First-principles data

orthorhombic VMoPt4 (Pmmm, no. 47) / r2SCAN / energy above the convex hull: 0.0 meV atom⁻¹ / cohesive energy Ec: 6.01 eV per atom / total DOS at the Fermi energy: 0.50 per eV per atom / band value of the electronic specific heat coefficient: 7.08 mJ/(mol K²) / crystallographic density Dx: 17.28 g/cm3 / formation energy with SOC: -0.486 eV per atom